DFT results

r2SCAN+rVV10 shifted to the HSE06 gap predicts that UBr3Cl in C2/m, monoclinic has a refractive index n for 589 nm light polarised at 43° to the c axis of 1.92, a n (λ = 589 nm, E at 36° to a) of 2.04 and a real part of the refractive index for E ∥ b at 589 nm of 2.05.

r2SCAN shifted to the HSE06 gap + SOC gives IrNb3(PO4)6 in R3 a RI at 589 nm (polarization ⊥ c) of 2.07 and a refractive index at 589 nm for light polarized along c of 2.13.

r2SCAN+rVV10 shifted to the HSE06 gap gives CsInSnBr6 in P312, trigonal a RI at 589 nm (polarization ⊥ c) of 1.97 and a refractive index at 589 nm for light polarized along c of 1.92.

r2SCAN shifted to the HSE06 gap gives SrEr2O4 in Pnma, orthorhombic a refractive index na at 589 nm of 1.91, a real part of the refractive index for E ∥ b at 589 nm of 1.95 and a refractive index at 589 nm for light polarized along c of 1.93.

r2SCAN+rVV10 shifted to the HSE06 gap predicts that C12H11N3O5 in P21, monoclinic has a real part of the refractive index for E ∥ b at 589 nm of 1.81, a refractive index n for 589 nm light polarised at 45° to the c axis of 1.88 and a n (λ = 589 nm, E at 37° to a) of 2.01.

r2SCAN+rVV10 shifted to the HSE06 gap predicts that NaAgMnTe2 in P3m1 has a RI at 589 nm (polarization ⊥ c) of 2.99 and a refractive index at 589 nm for light polarized along c of 3.00.

r2SCAN+rVV10 shifted to the HSE06 gap gives C8H14Cl2N10 in P-1, triclinic an index of refraction at 25° to the b-axis for a wavelength of 589 nm of 1.59, a n (λ = 589 nm, E at 4° to a) of 1.86 and a refractive index approximately perpendicular to (001) at a wavelength of 589 nm of 2.83.

r2SCAN shifted to the HSE06 gap predicts that Li2SmSbSe4 in P2/m, monoclinic has a n (λ = 589 nm, E at 8° to a) of 3.38, a real part of the refractive index for E ∥ b at 589 nm of 3.70 and a refractive index approximately perpendicular to (001) at a wavelength of 589 nm of 3.77.